Task: estimate the r²SCAN result for Mg4MnNb3N8 [R-3m].
Answer: distance to the convex hull 77 meV per atom, E_coh 5.35 eV atom⁻¹, DOS at the Fermi level 0.35 per eV per atom, band value of the electronic specific heat coefficient 13.1 mJ/(mol K²) and crystallographic density Dx 5.44 g/cm3

Task: estimate the r2SCAN+rVV10 result for MnZrSe4 [C2/m].
Answer: distance to the convex hull 81 meV per atom, E_coh 4.43 eV atom⁻¹, DOS at the Fermi level 0.22 per eV per atom, band value of the electronic specific heat coefficient 3.18 mJ/(mol K²) and crystallographic density Dx 5.45 g/cm3

Task: estimate the r²SCAN result for Au1 Ti5 [Cmmm, #65].
Answer: distance to the convex hull 69 meV per atom, E_coh 4.66 eV atom⁻¹, DOS at the Fermi level 0.59 per eV per atom, band value of the electronic specific heat coefficient 8.34 mJ/(mol K²), crystallographic density Dx 7.06 g/cm3 and ΔHf (incl. SOC) -0.209 eV atom⁻¹

Task: estimate the r²SCAN result for Y3Ni2Rh4 [P-1].
Answer: distance to the convex hull 12 meV per atom, E_coh 5.49 eV atom⁻¹, DOS at the Fermi level 0.72 per eV per atom, band value of the electronic specific heat coefficient 15.21 mJ/(mol K²) and crystallographic density Dx 8.78 g/cm3

Q: What does r2SCAN+U give for CaEuCr2O6 [Pmn21]?
A: The distance to the convex hull is 21 meV per atom, the DOS at the Fermi level is 0.41 per eV per atom, the band value of the electronic specific heat coefficient is 9.7 mJ/(mol K²) and the crystallographic density Dx is 6.00 g/cm3.

Task: estimate the r2SCAN+rVV10 result for Ba2 I1 Se1 [R-3m, #166].
Answer: distance to the convex hull 0.0 meV per atom, E_coh 4.17 eV atom⁻¹, DOS at the Fermi level 0.47 per eV per atom, band value of the electronic specific heat coefficient 4.40 mJ/(mol K²), crystallographic density Dx 5.17 g/cm3 and ΔHf (incl. SOC) -2.012 eV atom⁻¹

Task: estimate the r²SCAN result for As3 Cr1 [Im-3, #204].
Answer: distance to the convex hull 1 meV per atom, E_coh 3.23 eV atom⁻¹, DOS at the Fermi level 0.12 per eV per atom, band value of the electronic specific heat coefficient 1.16 mJ/(mol K²) and crystallographic density Dx 5.65 g/cm3

In experiments on ReB2 (P63/mmc), the density is 12.669 g/cm³ (X-ray).
Task: estimate the r²SCAN result for hexagonal rhenium diboride (ReB2).
Answer: distance to the convex hull 0.0 meV per atom, E_coh 7.10 eV atom⁻¹, DOS at the Fermi level 0.20 per eV per atom, band value of the electronic specific heat coefficient 1.38 mJ/(mol K²), crystallographic density Dx 12.68 g/cm3 and ΔHf (incl. SOC) -0.433 eV atom⁻¹

Task: estimate the r²SCAN result for P12 Rh19 Y5 [P-62m, #189].
Answer: distance to the convex hull 7 meV per atom, E_coh 5.69 eV atom⁻¹, DOS at the Fermi level 0.74 per eV per atom, band value of the electronic specific heat coefficient 62.6 mJ/(mol K²) and crystallographic density Dx 8.57 g/cm3

Q: What does r²SCAN give for Mo3RhN [Pm-3m]?
A: The distance to the convex hull is 120 meV per atom, the E_coh is 5.60 eV atom⁻¹, the DOS at the Fermi level is 0.92 per eV per atom, the band value of the electronic specific heat coefficient is 10.85 mJ/(mol K²) and the crystallographic density Dx is 10.01 g/cm3.

Task: estimate the r²SCAN result for Au4 Bi1 In1 Sb2 [I4/mmm, #139].
Answer: distance to the convex hull 39 meV per atom, E_coh 2.99 eV atom⁻¹, DOS at the Fermi level 0.45 per eV per atom, band value of the electronic specific heat coefficient 8.40 mJ/(mol K²), crystallographic density Dx 11.9 g/cm3 and ΔHf (incl. SOC) -0.042 eV atom⁻¹

Q: What does r²SCAN give for Ca2Mn2Zn15 [R-3m]?
A: The distance to the convex hull is 19 meV per atom, the E_coh is 1.91 eV atom⁻¹, the DOS at the Fermi level is 0.35 per eV per atom, the band value of the electronic specific heat coefficient is 15.8 mJ/(mol K²) and the crystallographic density Dx is 6.43 g/cm3.

Q: What does r²SCAN give for Er5 Ir4 Si10 [P4/mbm, #127] (remark: 4f levels left out)?
A: The distance to the convex hull is 12 meV per atom, the DOS at the Fermi level is 0.35 per eV per atom, the band value of the electronic specific heat coefficient is 15.6 mJ/(mol K²), the crystallographic density Dx is 9.43 g/cm3 and the ΔHf (incl. SOC) is -0.949 eV atom⁻¹.

Task: estimate the r²SCAN result for Al2 Mg1 Zr2 [P4/mbm, #127].
Answer: distance to the convex hull 77 meV per atom, E_coh 4.41 eV atom⁻¹, DOS at the Fermi level 0.26 per eV per atom, band value of the electronic specific heat coefficient 3.10 mJ/(mol K²) and crystallographic density Dx 4.29 g/cm3

Task: estimate the r²SCAN result for Ga1 Ni12 Zn3 [P4/mmm, #123].
Answer: distance to the convex hull 18 meV per atom, E_coh 4.09 eV atom⁻¹, DOS at the Fermi level 0.63 per eV per atom, band value of the electronic specific heat coefficient 23.8 mJ/(mol K²) and crystallographic density Dx 9.12 g/cm3

Q: What does r²SCAN give for Fe1 V3 [Pm-3n, #223]?
A: The distance to the convex hull is 13 meV per atom, the E_coh is 4.74 eV atom⁻¹, the DOS at the Fermi level is 0.89 per eV per atom, the band value of the electronic specific heat coefficient is 8.40 mJ/(mol K²) and the crystallographic density Dx is 6.94 g/cm3.